compound & symmetry & experiment & theory & result \\
\hline
Co-Ga compound CoGa$_4$ & Im-3m, no. 229 & - & DFT (r2SCAN) & density ρ 6.73 g/cm3; formation energy ΔE$_{cp}$ relative to the most competing phases 69 meV atom⁻¹; cohesive energy E$_c$ 3.30 eV/atom; density of states at the Fermi energy 0.50 per eV per atom \\
ordered LiBa$_{0.5}$Sr$_{0.5}$H$_3$ & P4/mmm, no. 123 & - & DFT (r2SCAN) & density ρ 3.43 g/cm3; formation energy ΔE$_{cp}$ relative to the most competing phases 4 meV atom⁻¹; cohesive energy E$_c$ 2.71 eV/atom \\
NiAuF$_4$ (nickel gold fluoride) & P2/m, no. 10 & - & r²SCAN+U & density ρ 6.91 g/cm3; formation energy ΔE$_{cp}$ relative to the most competing phases 151 meV atom⁻¹ \\
CdAlBr4 & P-3 & - & DFT-LDA & density ρ 4.42 g/cm3 \\
La$_2$Ca$_2$O$_2$S$_3$ & R-3m, no. 166 & - & r²SCAN+rVV10 & density ρ 4.25 g/cm3; formation energy ΔE$_{cp}$ relative to the most competing phases -1 meV atom⁻¹; cohesive energy E$_c$ 6.14 eV/atom \\
Ta4NiSe & P4/nmm & - & r²SCAN+rVV10 & density ρ 13.86 g/cm3; formation energy ΔE$_{cp}$ relative to the most competing phases 71 meV atom⁻¹; cohesive energy E$_c$ 7.15 eV/atom; density of states at the Fermi energy 0.56 per eV per atom \\
bromine pentafluoride & I4, no. 79 & BrF5 (solid): density 3.09 g/cm³ (212 K, solid at melting point) & r²SCAN+rVV10 & density ρ 3.51 g/cm3; formation energy ΔE$_{cp}$ relative to the most competing phases 10 meV atom⁻¹; cohesive energy E$_c$ 2.01 eV/atom \\
Ca-Zn compound CaZn & Cmcm, no. 63 & density 3.23 g/cm³ (CrB type, X-ray density, X-ray diffraction) & DFT (PBEsol) & density ρ 3.47 g/cm3; density of states at the Fermi energy 0.81 per eV per atom \\
Zn(SeCN)2 & P41212 & - & DFT (r2SCAN) & density ρ 2.73 g/cm3; formation energy ΔE$_{cp}$ relative to the most competing phases 371 meV atom⁻¹; cohesive energy E$_c$ 4.35 eV/atom \\
BaPbMn$_2$O$_6$ (barium lead manganese oxide) & P6$_3$mc, no. 186 & - & DFT (r2SCAN) & density ρ 7.38 g/cm3; cohesive energy E$_c$ 4.97 eV/atom \\
rhombohedral AgBiSe2 & R-3m & AgBiSe2 (room-temperature phase, hexagonal, P-3m1): density 7.94 g/cm³ (298 K, X-ray) & r²SCAN+D4 & density ρ 8.05 g/cm3; formation energy ΔE$_{cp}$ relative to the most competing phases -7 meV atom⁻¹ \\
Heusler Ni2HfAl & Fm-3m & - & DFT (r2SCAN) & density ρ 9.72 g/cm3; cohesive energy E$_c$ 5.45 eV/atom; density of states at the Fermi energy 0.67 per eV per atom \\